First-principles data

crystal, symmetry, theory, AFQMC correction to the cohesive energy [eV per atom]
In2AlPS3, Cm, AFQMC on cohesion (against r²SCAN+rVV10), -0.04
GeSiON2, Cm, AFQMC on cohesion (against r²SCAN), 0.07
ZnAlON, Pmn21, AFQMC on cohesion (against r²SCAN), 0.02